We ran r2SCAN+U+rVV10 on CoMn2O6 (space group C2/m) (at 300 K) and found that its cutoff frequency for 50% of the phonon heat transport is 143 cm^-1 and its cutoff frequency for 90% of the phonon heat transport is 293 cm^-1.
We ran r²SCAN on EuTiO3Cl (space group C2/m) (at 600 K) and found that its cutoff frequency for 50% of the phonon heat transport is 59 cm^-1 and its cutoff frequency for 90% of the phonon heat transport is 293 cm^-1.
We ran r²SCAN on NbO (space group Pm3̄m) (at 300 kelvin) and found that its cutoff frequency for 50% of the phonon heat transport is 161 cm^-1 and its cutoff frequency for 90% of the phonon heat transport is 241 cm^-1.
We ran r2SCAN+U on CoSO4 (space group Pnma) (at 600 K) and found that its cutoff frequency for 50% of the phonon heat transport is 71 cm^-1 and its cutoff frequency for 90% of the phonon heat transport is 277 cm^-1.
When T′-Pr₂CuO₄ (at 300 kelvin) is calculated with r²SCAN, the cutoff frequency for 50% of the phonon heat transport is 86 cm^-1 and the cutoff frequency for 90% of the phonon heat transport is 394 cm^-1.
When Ti₅Te₄ (space group I4/m) (at 600 kelvin) is calculated with r²SCAN (remark: These force constants put the top of the spectrum at 262 cm⁻¹, where frozen waves give 276, so the fit is doubtful), the cutoff frequency for 50% of the phonon heat transport is 42 cm^-1 and the cutoff frequency for 90% of the phonon heat transport is 102 cm^-1.
We ran r2SCAN+rVV10 on CdS (space group R3m) (at 300 kelvin) and found that its cutoff frequency for 50% of the phonon heat transport is 36 cm^-1 and its cutoff frequency for 90% of the phonon heat transport is 72 cm^-1.
We ran r2SCAN+U on NaFePO4 (space group Pnma) (at 600 K) and found that its cutoff frequency for 50% of the phonon heat transport is 78 cm^-1 and its cutoff frequency for 90% of the phonon heat transport is 254 cm^-1.
When CaBi₂SnO₈ (space group Cmmm) (at 600 kelvin) is calculated with r²SCAN, the cutoff frequency for 50% of the phonon heat transport is 62 cm^-1 and the cutoff frequency for 90% of the phonon heat transport is 167 cm^-1.
When Ba₄OBr₆ (space group P6₃mc) (at 300 kelvin) is calculated with r2SCAN+rVV10, the cutoff frequency for 50% of the phonon heat transport is 24 cm^-1 and the cutoff frequency for 90% of the phonon heat transport is 100 cm^-1.
We ran r²SCAN on SrMn₂S₄ (space group Fdd2) (at 300 kelvin) and found that its cutoff frequency for 50% of the phonon heat transport is 39 cm^-1 and its cutoff frequency for 90% of the phonon heat transport is 111 cm^-1.
We ran r2SCAN+U on monoclinic La₂NiMnO₆ (at 600 kelvin) and found that its cutoff frequency for 50% of the phonon heat transport is 63 cm^-1 and its cutoff frequency for 90% of the phonon heat transport is 271 cm^-1.